Computed values

Compound & Space group & System & Method & Result \\
\hline
Ca3In2P4 & Pnnm & - & r²SCAN + spin-orbit coupling & intrinsic Seebeck coefficient at 600 K -110 μV/K; intrinsic Seebeck coefficient at 900 K -140 μV/K \\
TlBiIn2I6 & R3 & - & r²SCAN+rVV10 & thallium electric field gradient (Vzz) 4.64 ×10²¹ V/m²; electric field gradient asymmetry η at the thallium nucleus 0.00; bismuth electric field gradient (Vzz) -0.82 ×10²¹ V/m²; electric field gradient asymmetry η at the bismuth nucleus 0.00; unsigned quadrupole coupling constant (QCC) of Bi 8.34 MHz; highest ν_NQR(Bi) 1.39 MHz \\
CaCo₂F₆ (calcium cobalt fluoride) & P3̄1m, #162 & - & r²SCAN+U & stiffness coefficient c11 133 GPa; stiffness coefficient c12 74.4 GPa; stiffness coefficient c13 68.5 GPa; stiffness coefficient c33 86.9 GPa; stiffness coefficient c44 46.0 GPa; stiffness coefficient c15 8.2 GPa \\
LaPtGa intermetallic & P6₃/mmc, #194 & - & r²SCAN & bare Drude plasma energy 4.34 eV; minimum Drude plasma frequency over polarization directions 4.15 eV; lowest volume plasmon energy Ep 4.68 eV; spectral width of the transmission window above the plasmon 0.00 eV; −Re(ε)/Im(ε) at a wavelength of 633 nm 0.78; solar absorptivity of the opaque material 40 % \\
TlCd₂PaO₆ (thallium cadmium protactinium oxide) & R3, #146 & - & r²SCAN & thallium electric field gradient (Vzz) 5.11 ×10²¹ V/m²; electric field gradient asymmetry η at the thallium nucleus 0.00; protactinium electric field gradient (Vzz) 3.05 ×10²¹ V/m²; electric field gradient asymmetry η at the protactinium nucleus 0.00 \\
LaBS₃ & C2/m, #12 & - & r²SCAN & stiffness coefficient c46 6.2 GPa \\
Sr5P3F & P63/mcm & holes & HSE06 + spin-orbit coupling & peak relaxation-time-normalized power factor at 300 K 2.3 ×10¹⁰ W/(m K² s); peak relaxation-time-normalized power factor at 600 K 6.2 ×10¹⁰ W/(m K² s); peak relaxation-time-normalized power factor at 900 K 11 ×10¹⁰ W/(m K² s) \\
CoPt₂ intermetallic & I4/mmm, #139 & - & r²SCAN & μ_0M_s 0.76 T; degree of spin polarisation at the Fermi energy -45 % \\